First-principles data

ZnPtSr2 [R3m] by rev-vdW-DF2 => volume of the conventional unit cell (hexagonal axes, Z = 3) 387.8 Å³